Calculated properties

K$_2$BiVO$_6$ (space group Pnma), temperature: 900, bands: hse06, doping: 19; Boltzmann transport with scattering in proportion to the density of states (r2SCAN's bands fitted to HSE06's, with spin-orbit coupling); Seebeck coefficient at 900 K and an electron concentration of 10¹⁹ cm⁻³ (scattering rate proportional to the DOS): -537 μV K⁻¹; Seebeck coefficient at 900 K and a hole concentration of 10¹⁹ cm⁻³ (scattering rate proportional to the DOS): 703 μV K⁻¹